{"compound": "As3 Mn1 O9", "space_group": "C222₁", "method": "r²SCAN+U", "V/N [Å3/atom]": 12}
{"compound": "Au2 O3 S1 Se3", "space_group": "P1", "method": "r²SCAN+rVV10", "volumetric mass density [g/cm3]": 6.68, "energy above the convex hull of competing phases [meV atom⁻¹]": -5, "cohesion energy [eV/atom]": 3.60}
{"compound": "Ba3 Mo1 O9 Y2", "space_group": "Immm", "method": "r²SCAN with spin–orbit coupling", "spin splitting ΔEVB [meV]": 0.00, "α (VB spin splitting) [eV Å]": 0.00, "energy separation of the spin-split conduction bands [meV]": 0.00, "CB spin-splitting coefficient α [eV Å]": 0.00}
{"compound": "Ta1 W3", "space_group": "P4/mmm", "method": "r2SCAN meta-GGA", "remark": "metallic, and in good metals electrons carry most of the heat", "carrier thermal conductivity at 300 K according to the Wiedemann–Franz law [W/m-K]": 180, "K/μ": 2.23, "longitudinal sound velocity [km/s]": 5.00, "transverse speed of sound [km/s]": 2.65, "mean sound speed [km/s]": 2.96, "T_Debye [K]": 348, "glass limit of κ_lat [W/m-K]": 0.89}